delafossite LaCuO2 (space group R-3m, #166), XPS O 1s signal, reference: IrO2, in space group 136 by r2SCAN -> binding energy from the valence band top 528.90 eV, binding energy shift -1.10 eV, initial state part of the shift -2.39 eV, screening part of the shift 1.29 eV
Sc3BiPO (space group P2_1/m, #11) by r2SCAN -> energy of formation -1.85 eV/atom
Ti4AsInN2 (space group P-6m2, #187) by PET-OMat-S (machine-learned potential) -> volume 13.8 Å³/atom
ScI2Br (space group Immm) by r²SCAN+rVV10 -> mean electron mass 0.95 m_e